{"compound": "silver phosphate", "space_group": "P-3m1, no. 164", "method": "r²SCAN", "minimum optical phonon frequency ω_min at the Γ point (imaginary modes negative) [cm-1]": 31.05}
{"compound": "hexagonal ZrO", "space_group": "P-62m", "system": "-0.8% uniaxial strain along [1-100]", "method": "GGA-PBEsol", "minimum optical phonon frequency ω_min at the Γ point (imaginary modes negative) [cm-1]": 190.1}
{"compound": "Ag3LuBr6", "space_group": "R3", "system": "on the lattice of Na3LuBr6", "method": "GGA-PBEsol", "minimum optical phonon frequency ω_min at the Γ point (imaginary modes negative) [cm-1]": 22.40, "mean electronic dielectric constant ε_∞": 4.263, "directionally averaged long-wavelength refractive index": 2.065, "birefringence n_∥ − n_⊥ relative to the optic axis": -0.289}
{"compound": "InGeGaTe3", "space_group": "I4mm", "system": "+2% biaxial strain in the (100) plane, other dimensions held", "method": "GGA-PBEsol", "minimum optical phonon frequency ω_min at the Γ point (imaginary modes negative) [cm-1]": -47.25}
{"compound": "Ta3Ni", "space_group": "Pm-3n, no. 223", "system": "on the lattice of Ta3Pd", "method": "EAM (force field)", "minimum optical phonon frequency ω_min at the Γ point (imaginary modes negative) [cm-1]": 57.50}
{"compound": "HfTiSi", "space_group": "I4/mmm, no. 139", "method": "HSE", "minimum optical phonon frequency ω_min at the Γ point (imaginary modes negative) [cm-1]": 107.7}
{"compound": "magnesium boron nitride", "space_group": "P6_3/mmc, no. 194", "system": "at 12 GPa", "method": "GGA-PBEsol", "minimum optical phonon frequency ω_min at the Γ point (imaginary modes negative) [cm-1]": 18.26}
{"compound": "MgAgZn", "space_group": "I4mm", "method": "GGA-PBEsol", "minimum optical phonon frequency ω_min at the Γ point (imaginary modes negative) [cm-1]": 131.4}
{"compound": "YSc3O8", "space_group": "Cm, no. 8", "system": "-1.6% biaxial strain in the (010) plane", "method": "r²SCAN", "minimum optical phonon frequency ω_min at the Γ point (imaginary modes negative) [cm-1]": 157.9, "mean electronic dielectric constant ε_∞": 4.341, "directionally averaged long-wavelength refractive index": 2.083}
{"compound": "Ba3As2P", "space_group": "P-62m, no. 189", "method": "r²SCAN", "minimum optical phonon frequency ω_min at the Γ point (imaginary modes negative) [cm-1]": 70.46, "Tr(κ_L)/3 at 300 K [W/mK]": 2.411, "basal-plane (⊥ c) lattice thermal conductivity at T = 300 K [W/mK]": 2.403, "lattice thermal conductivity parallel to c (300 K) [W/mK]": 2.425, "mean κ_lat of the monoisotopic crystal at T = 300 K [W/mK]": 2.417}
{"compound": "Sr2ZnSe2F2", "space_group": "P-4m2, no. 115", "method": "HSE", "minimum optical phonon frequency ω_min at the Γ point (imaginary modes negative) [cm-1]": 76.32}
{"compound": "RbKMgH4", "space_group": "I4mm", "system": "at 5 GPa", "method": "r²SCAN", "minimum optical phonon frequency ω_min at the Γ point (imaginary modes negative) [cm-1]": 108.1, "mean electronic dielectric constant ε_∞": 3.136, "directionally averaged long-wavelength refractive index": 1.771, "birefringence n_∥ − n_⊥ relative to the optic axis": -0.024}